1. 6H-SiC (P63mc): PET-OMAD-S+D3(BJ) (machine-learned potential) unit cell volume (Z = 6) 122.0 Å³
2. EuPtAlGa₂ (Imm2): MACE-MPA-0 (machine-learned potential) unit cell volume 201.8 Å³, number of atoms in the cell 10
3. Ta₃Mo₃Pt₂ (R32): hybrid DFT (HSE06) unit cell volume (hexagonal axes) 390.0 Å³, number of atoms in the cell 24
4. Ta₅Al (Cmmm): r2SCAN+D3(BJ)-ATM unit cell volume (Z = 2) 209.7 Å³
5. PtAl₇ (Fmmm): DFT (PBEsol) unit cell volume 494.7 Å³, number of formula units Z 4
6. orthorhombic perovskite EuVO₃: DFT (PBE) unit cell volume (20 atoms) 229.4 Å³
7. V₄InZnC₂ (P6̄m2): MACE-MPA-0 (machine-learned potential) unit cell volume (8 atoms) 102.7 Å³
8. C₈H₆Br₂CdN₄ (Cmcm): r2SCAN+rVV10 unit cell volume (Z = 4) 1083 Å³
9. MgBePb₂As₄ (I4̄): SOGGA11 unit cell volume (Z = 2) 415.2 Å³
10. La₂Zn₂SbAsO₂ (Pmma): hybrid DFT (HSE06) unit cell volume (16 atoms) 326.2 Å³
11. Hg₂BeTe₃ (P3̄m1): PBEsol+D3(BJ) unit cell volume 139.5 Å³, number of atoms in the cell 6
12. AsS₂ (C2): rev-vdW-DF2 unit cell volume 543.8 Å³, number of atoms in the cell 24
13. CsKCa₂F₆ (Cmmm): r2SCAN0 unit cell volume 353.2 Å³, number of atoms in the cell 20
14. MoNi₁₂Zn₃ (P4/mmm): DFT (r2SCAN) unit cell volume (16 atoms) 178.2 Å³
15. SrNiO₂ (Pnma): DFT (PBEsol) unit cell volume (16 atoms) 196.9 Å³
16. bcc Fe (Im3̄m): DFT (r2SCAN) unit cell volume 23.39 Å³, number of atoms in the cell 2
17. Ga₈SbAs₇ (F4̄3m): r2SCAN+rVV10 unit cell volume 1487 Å³, number of atoms in the cell 64
18. Cd₂In₆Sn₂AsP₉ (P2): r2SCAN+rVV10 unit cell volume 512.0 Å³, number of formula units Z 1
19. Mg₃PAs (Pmm2): DFT (PBEsol) unit cell volume (Z = 1) 113.7 Å³
20. K2SeS2 (Cmc21): r2SCAN+rVV10 unit cell volume (20 atoms) 541.4 Å³, volume per atom 27.07 Å³
21. Tl₂O (R3̄m): PBE+D3(BJ) unit cell volume (hexagonal axes, Z = 6) 414.9 Å³
22. TiMoN₂ (P6₃/mmc): hybrid DFT (HSE06) unit cell volume (8 atoms) 76.32 Å³
23. PbHgSSe (R3m): SevenNet-l3i5 (machine-learned potential) unit cell volume (hexagonal axes) 307.8 Å³, number of atoms in the cell 12
24. Mg₂ZnS₃ (P3̄m1): DFT (r2SCAN) unit cell volume 102.5 Å³, number of formula units Z 1
25. Ag₇CdCr₈Hf₈S₃₂ (Fmm2): DFT (r2SCAN) unit cell volume 4590 Å³, number of atoms in the cell 224, volume per atom 20.49 Å³
26. In₃GaPSb₃ (Pm): CAM-B3LYP unit cell volume 246.2 Å³, number of formula units Z 1
27. TiP (P6₃/mmc): DFT (PBEsol) unit cell volume 119.9 Å³, number of atoms in the cell 8
28. MnFeO₂ (C2/m): r2SCAN+U+rVV10 unit cell volume 83.76 Å³, number of atoms in the cell 8, volume per atom 10.47 Å³
29. TiNb₂ (Fd3̄m): BLYP unit cell volume (24 atoms) 468.7 Å³
30. In3AlAs4 (Pm): DFT (PBEsol) unit cell volume 213.8 Å³, number of atoms in the cell 8
31. Ca₂ThHf₆O₁₆ (R3̄): DFT (r2SCAN) unit cell volume (hexagonal axes) 949.5 Å³, number of formula units Z 3
32. V₆WGe (Pm3̄): GAM unit cell volume (Z = 1) 110.6 Å³